First-principles data

With HSE06, we obtain for bismuth metasilicate (Bi₂SiO₅) in Cmc2₁ a calculated bandgap energy of 4.02 eV. Calculations on Ca₂Be₂ZrN₄ in P2₁/c with HSE06 yield a calculated bandgap energy of 2.13 eV. With DD-r²SCANH with spin-orbit coupling, we obtain for RbZnP3O9 in R3 a calculated bandgap energy of 9.64 eV. Calculations on CoPtSi₂ in P4/mmm with r2SCAN yield a calculated bandgap energy of 0.00 eV.